Calculated properties

When CoPd2 (I4_1/amd, tetragonal) is calculated with G0W0 from PBEsol, the G0W0/PBEsol hot-electron lifetime at 2 eV is 3.0 fs, the electron IMFP at 2 eV from PBEsol-based G0W0 is 3.3 nm, the electron IMFP at 5 eV from PBEsol-based G0W0 is 1.8 nm, the τh at 2 eV (G₀W₀, PBEsol starting point) is 2.2 fs, the hole inelastic mean free path at 2 eV (G0W0 on top of PBEsol) is 0.5 nm and the majority/minority spin ratio of the hot-electron mean free path at 2 eV from one-shot GW on top of PBEsol is 6.2.
When Hf3GeC2 (P6_3/mmc, hexagonal) (start: PBEsol) is calculated with G0W0 from PBEsol, the G0W0/PBEsol hot-electron lifetime at 2 eV is 10.7 fs, the electron IMFP at 2 eV from PBEsol-based G0W0 is 5.1 nm, the τh at 2 eV (G₀W₀, PBEsol starting point) is 17.3 fs, the hole inelastic mean free path at 2 eV (G0W0 on top of PBEsol) is 5.69 nm and the electron IMFP at 5 eV from PBEsol-based G0W0 is 0.9 nm.
We ran G0W0 from PBEsol on FeCo3 (P4/mmm, tetragonal) and found that its G0W0/PBEsol hot-electron lifetime at 2 eV is 2.7 fs, its electron IMFP at 2 eV from PBEsol-based G0W0 is 2.0 nm, its electron IMFP at 5 eV from PBEsol-based G0W0 is 1.3 nm, its τh at 2 eV (G₀W₀, PBEsol starting point) is 3.3 fs, its hole inelastic mean free path at 2 eV (G0W0 on top of PBEsol) is 0.6 nm and its majority/minority spin ratio of the hot-electron mean free path at 2 eV from one-shot GW on top of PBEsol is 15.4.